DFT results

r²SCAN gives S8Zr5 (R-3m) a lightness (L*) of 50, a CIELAB a* (+ red, − green) of 3, a colour coordinate b* of -26 and a chroma C* of 26.

HSE predicts that Nb2P4O15 (P21) has a theoretical band gap Eg of 5.34 eV.

r2SCAN with HSE06 band edges gives interstitial H in BaSi(PO4)2 (C2/m) (in the growth that favours it most) a formation energy in the +1 charge state with the Fermi level at the valence band maximum of -1.72 eV, a formation energy in the 0 charge state with the Fermi level at the valence band maximum of 3.08 eV and a formation energy in the -1 charge state with the Fermi level at the valence band maximum of 7.18 eV.

r²SCAN predicts that Ni2In-type CoMnSi (P63/mmc) has a hyperbolic spectral bandwidth Δ(ħω) of 0.00 eV and an avg. Im ε_inter for λ from 800 to 2500 nm of 39.